r²SCAN gives the (0001) surface of YPd2Al [P63/mmc] (ending in Y over Pd) a work function φ of 2.57 eV.
r²SCAN predicts that PrMn$_2$Si$_2$(1 0 1) surface [I4/mmm] (terminated by Pr over Mn) has a work function φ of 2.66 eV.
r²SCAN gives Mn$_5$FeGe$_3$(10$\bar{1}$0) surface [P6$_3$/mcm] a work function φ of 4.39 eV.
r²SCAN gives Ti$_6$Pt$_7$Al$_{16}$(1 1 1) surface [Fm$\bar{3}$m] (terminated by 3 Ti over 3 Al) a work function φ of 4.31 eV.